Calculated properties

r2SCAN predicts that the (10-12) surface of trigonal La$_2$HfN$_3$ (space group P-3m1, #164) has an adsorption energy of whole NH3 in r2SCAN of -0.74 eV.